Calculated properties

We ran HSE06 on Rb6Pd2O5 (space group Cm) and found that its calculated energy gap is 1.6 eV. When intermetallic MoPtAl (space group Cmmm) is calculated with HSE06, the calculated energy gap is 0.0 eV. We ran HSE06 on the bismuth tungsten oxide Bi2WO6 (space group C2/m) and found that its calculated energy gap is 3.2 eV. We ran HSE06 on the francium americium telluride FrAmTe2 (space group R-3m) and found that its calculated energy gap is 0.4 eV. We ran HSE06 on the potassium indium neptunium oxide K3InNp2O9 (space group P-3m1) and found that its calculated energy gap is 3.3 eV. We ran r²SCAN on intermetallic NbCo2Pb (space group Fm-3m) (with the lattice vectors of NbCo2Sn) and found that its calculated energy gap is 0.0 eV. When Sc2P2Se3Te3 (space group Pm) (at 4 GPa) is calculated with evGW0@r²SCAN (remark: doubtful), the calculated energy gap is 0.4 eV. We ran sX-LDA on the barium copper oxide BaCu3O4 (space group Cmmm) (remark: doubtful) and found that its calculated energy gap is 3.0 eV. We ran revPBE on scheelite SrWO4 (space group I41/a) and found that its calculated energy gap is 4.5 eV. When ordered HgBr0.5Cl0.5 (space group I4mm) is calculated with HSE06, the calculated energy gap is 3.0 eV. When the (11-20) facet of zinc indium oxide Zn2In2O5 (space group R3m) (film 5.2 angstroms in thickness) is calculated with PBEsol+D3, the calculated energy gap is 0.9 eV. Experimentally, Zn2In2O5 (phase not stated) has a band gap of 2.9 eV (3.6e+20 carriers per cm³). When HfCuSiAs (space group P4/nmm) is calculated with HSE06, the calculated energy gap is 0.0 eV. We ran r²SCAN on the thallium calcium bismuth oxide TlCaBiO4 (space group Imma) and found that its calculated energy gap is 1.4 eV. When KTe2O6 (space group C2/m) is calculated with HSE06, the calculated energy gap is 2.5 eV. We ran HSE06 on the chromium niobium vanadium oxide Cr2NbVO8 (space group Pmmm) and found that its calculated energy gap is 0.0 eV. When the neodymium tantalum oxide NdTaO4 (space group I41/a) is calculated with r²SCAN (remark: 4f levels left out), the calculated energy gap is 5.2 eV.